Computed values

| crystal | symmetry | system | theory | remark | result |
|---|---|---|---|---|---|
| K4SnO4 | P-1 | V on Sn's site | r2SCAN with HSE06 band edges | further charges may be stable; Its formation energy is below zero at every Fermi level, so either the crystal takes up this defect in bulk, or a competing phase that would limit it isn't listed | emission linewidth at 300 K for hole capture by the 0 charge state 0.72 eV |
| 2H-SnS2 | P-3m1 | N on S's site | hybrid DFT (HSE06) | - | emission linewidth at 300 K for hole capture by the -1 charge state 0.45 eV |
| triclinic Ca2HNaO9Si3 | No. 2 | vacant H site | r2SCAN with HSE06 band edges | - | photoluminescence linewidth at 300 K for recombination of a conduction-band electron with the defect in charge state 0 0.82 eV |
| tetragonal In2Te3 | No. 109 | native Te interstitial | r2SCAN+rVV10 with HSE06 band edges | further charges may be stable | emission linewidth at 300 K for hole capture by the -2 charge state 0.31 eV |
| h-BN | - | Be on the B site | DD-RSH-CAM | further charges may be stable | photoluminescence linewidth at 300 K for recombination of a conduction-band electron with the defect in charge state 0 0.70 eV |
| 3C-CSi | No. 216 | Rh on the Si site | r2SCAN with HSE06 band edges | further charges may be stable | emission linewidth at 300 K for hole capture by the 0 charge state 0.37 eV |
| monoclinic BGa7N8 | No. 8 | Ga-on-N antisite defect, site 4b, x/a = 0.08, y/b = 0.28, z/c = 0.53 | r2SCAN with HSE06 band edges | further charges may be stable | emission linewidth at 300 K for hole capture by the +1 charge state 0.54 eV |
| triclinic Cs3LiO16Ti7 | No. 1 | F on the O site, 1a site at (0.15, 0.44, 0.23) | r2SCAN with HSE06 band edges | further charges may be stable; Its formation energy is below zero at every Fermi level, so either the crystal takes up this defect in bulk, or a competing phase that would limit it isn't listed | emission linewidth at 300 K for hole capture by the 0 charge state 0.67 eV |
| tetragonal InPS4 | No. 82 | As on the S site | r2SCAN with HSE06 band edges | - | emission linewidth at 300 K for hole capture by the -1 charge state 0.37 eV |
| monoclinic LiN3 | No. 12 | P on the N site, 2d site at (0, 0.5, 0.5) | r2SCAN with HSE06 band edges | - | emission linewidth at 300 K for hole capture by the -1 charge state 0.92 eV |
| tetragonal INTh | No. 129 | vacant I site | r2SCAN+rVV10 with HSE06 band edges | further charges may be stable | emission linewidth at 300 K for hole capture by the 0 charge state 0.41 eV |
| Ca2Al2O5 | Fmmm | Mg on Al's site, site 8g at 0.32 0 0 | r2SCAN with HSE06 band edges | further charges may be stable | photoluminescence linewidth at 300 K for recombination of a conduction-band electron with the defect in charge state 0 0.69 eV |
| rutile (O2Ti) | - | Si on the O site | DD-RSH-CAM | - | emission linewidth at 300 K for hole capture by the +3 charge state 0.72 eV |
| AlTaO4 | I41md | interstitial H | r2SCAN with HSE06 band edges | - | emission linewidth at 300 K for hole capture by the 0 charge state 0.71 eV |
| tetragonal La2O2Te | No. 139 | native Te interstitial | r2SCAN with HSE06 band edges | - | photoluminescence linewidth at 300 K for recombination of a conduction-band electron with the defect in charge state +1 0.32 eV |